We ran r2SCAN on CdIn4P4S (R3m) and found that its unit cell volume (hexagonal axes) is 771.3 Å³, its number of atoms in the cell is 30 and its volume per atom is 25.71 Å³. When tetragonal Pb2MgSn2Te5 (P4mm) is calculated with PBEsol, the unit cell volume is 304.8 Å³, the number of atoms in the cell is 10 and the volume per atom is 30.48 Å³. We ran PBE on orthorhombic YAlF6 (Imma) and found that its unit cell volume (32 atoms) is 627.8 Å³. We ran PBE on hexagonal LiAg2 (P-62m) and found that its unit cell volume is 150.1 Å³, its number of atoms in the cell is 9 and its volume per atom is 16.68 Å³. We ran r2SCAN on cubic Ag3Ga2(AsO4)3 (Ia-3d) and found that its unit cell volume (160 atoms) is 1880 Å³ and its volume per atom is 11.75 Å³. When Ta2MoC3 (Immm) is calculated with r2SCAN, the unit cell volume (Z = 2) is 130.6 Å³ and the volume per atom is 10.88 Å³. We ran HSE06 on orthorhombic ZrSnO4 (Cmmm) and found that its unit cell volume is 149.0 Å³, its number of formula units Z is 2 and its volume per atom is 12.42 Å³. We ran SevenNet-0 (machine-learned potential) on tetragonal PdPtAgZn (I4/mmm) and found that its unit cell volume (Z = 4) is 250.2 Å³. When monoclinic MgPbSSe (Cm) is calculated with PET-OMat-S (machine-learned potential), the unit cell volume (Z = 2) is 190.6 Å³. We ran r2SCAN on hexagonal Zr6Si2B (P-62m) and found that its unit cell volume is 168.5 Å³, its number of atoms in the cell is 9 and its volume per atom is 18.72 Å³. When monoclinic NS3F (Pc) is calculated with HSE06+D3, the unit cell volume (10 atoms) is 211.0 Å³ and the volume per atom is 21.10 Å³. When BaSrZn2Si2 (P4mm) is calculated with PBEsol, the unit cell volume is 141.3 Å³ and the number of atoms in the cell is 6. When Cs2KRbSe6 (Cm) is calculated with r2SCAN, the unit cell volume is 716.8 Å³, the number of formula units Z is 2 and the volume per atom is 35.84 Å³. When Ru4IrNiAl6 (P4mm) is calculated with PBEsol, the unit cell volume is 155.8 Å³ and the number of atoms in the cell is 12. When orthorhombic Lu2Pt (Pnma) is calculated with r2SCAN, the unit cell volume is 277.3 Å³ and the number of atoms in the cell is 12. When monoclinic Cs5RbCl2Br4 (C2/m) is calculated with r²SCAN+D3(BJ), the unit cell volume is 1074 Å³ and the number of formula units Z is 2. When H2O (P42nm) is calculated with MACE-MPA-0+D3(BJ) (machine-learned potential), the unit cell volume (Z = 2) is 40.12 Å³. When rhombohedral Ir3Sb2Te6 (R-3) is calculated with r2SCAN, the unit cell volume (hexagonal axes) is 827.3 Å³ and the number of atoms in the cell is 33. We ran r²SCAN+U on rhombohedral MnFe2TcO6 (R3) and found that its unit cell volume (hexagonal axes) is 319.2 Å³ and its number of formula units Z is 3. When Ba2MnS3 (Pnma) is calculated with r²SCAN+rVV10, the unit cell volume is 644.4 Å³ and the number of atoms in the cell is 24. When cubic YMgAl4 (F-43m) is calculated with r²SCAN+D3(BJ), the unit cell volume (Z = 4) is 458.6 Å³. When monoclinic Cu3AgHg2Si2Se4Te4 (C2) is calculated with r2SCAN, the unit cell volume (32 atoms) is 839.4 Å³ and the volume per atom is 26.23 Å³. When tetragonal YOI (P4/nmm) is calculated with PBE+D3(BJ), the unit cell volume is 139.4 Å³ and the number of atoms in the cell is 6. When CaMgCu2Si2 (P-3m1) is calculated with r2SCAN, the unit cell volume (6 atoms) is 102.1 Å³ and the volume per atom is 17.01 Å³. When tetragonal Nb3Pd (P4/mmm) is calculated with BEEF-vdW, the unit cell volume (Z = 1) is 69.87 Å³. When ZnCdSn2P2As2 (C2) is calculated with r2SCAN, the unit cell volume is 405.7 Å³, the number of atoms in the cell is 16 and the volume per atom is 25.35 Å³. When trigonal Ga3N2Sb (P3m1) is calculated with PBEsol, the unit cell volume (Z = 2) is 188.8 Å³. When trigonal Ga3Cu3SeS5 (P31m) is calculated with HSE06, the unit cell volume (Z = 1) is 211.6 Å³ and the volume per atom is 17.63 Å³. When In5N2As2Sb (Cm) is calculated with PET-MAD-S 1.6 (machine-learned potential), the unit cell volume is 465.5 Å³ and the number of atoms in the cell is 20. When rhombohedral AlGeTe3 (R-3) is calculated with r²SCAN+rVV10, the unit cell volume (hexagonal axes) is 885.0 Å³ and the number of atoms in the cell is 30. When FeI2 (P-3m1) is calculated with revTPSS, the unit cell volume (Z = 1) is 118.9 Å³. We ran PBE+D3(BJ) on Ga2B2N3P (P3m1) and found that its unit cell volume is 93.04 Å³ and its number of atoms in the cell is 8.